formula; space group; method; result
Ti₅NbC₂N₄; Amm2, #38; PBEsol; unit cell volume (Z = 2) 251.8 Å³
Au₂AgSn; P6̄m2, #187; vdW-DF-cx; "unit cell volume 85.20 Å³; number of atoms in the cell 4"